First-principles data

At the r²SCAN+rVV10 level, the 119Sn Mössbauer spectrum of Sn2P2S6 (space group C2/m) shows a Sn IS vs. CaSnO3 or SnO2 of 3.84 mm/s, a QS(Sn) of -0.59 mm/s, a Vzz at the Sn nucleus of 6.44 ×10²¹ V/m² and an asymmetry parameter η of the Sn EFG tensor of 0.81. According to r²SCAN, the 119Sn Mössbauer spectrum of Ca5Sn3 (space group P63/mcm) has a Sn IS vs. CaSnO3 or SnO2 of 1.97 mm/s, a QS(Sn) of -1.76 mm/s, a Vzz at the Sn nucleus of 20.0 ×10²¹ V/m² and an asymmetry parameter η of the Sn EFG tensor of 0.64. At the r²SCAN level, the 119Sn nuclear gamma resonance (NGR) spectrum of Pd6Ag2Sn (space group C2/m, no. 12) shows a Sn IS vs. CaSnO3 or SnO2 of 1.53 mm/s, a QS(Sn) of 0.08 mm/s, a Vzz at the Sn nucleus of -0.90 ×10²¹ V/m² and an asymmetry parameter η of the Sn EFG tensor of 0.40. At the r²SCAN level, the 119Sn nuclear gamma resonance (NGR) spectrum of ScRh4Sn2 (space group R-3m, no. 166) shows a Sn IS vs. CaSnO3 or SnO2 of 1.47 mm/s, a QS(Sn) of -0.14 mm/s, a Vzz at the Sn nucleus of 1.71 ×10²¹ V/m² and an asymmetry parameter η of the Sn EFG tensor of 0.00.